Computed values

DFT (PBEsol) run on LaTaNbRu3 in No. 139 finished: unit cell volume (Z = 4) = 419.5 Å³
hybrid DFT (HSE06) run on Li3LaBi2 in No. 164 finished: volume of the conventional unit cell (6 atoms) = 145.6 Å³, volume per atom = 24.26 Å³
BEEF-vdW run on FeSi-type chromium monogermanide (remark: doubtful) finished: cell volume (Z = 4) = 108.6 Å³, volume per atom = 13.57 Å³
hybrid DFT (HSE06) run on AgHg2AlSe3S in No. 8 finished: cell volume = 418.6 Å³, number of atoms in the cell = 16, volume per atom = 26.16 Å³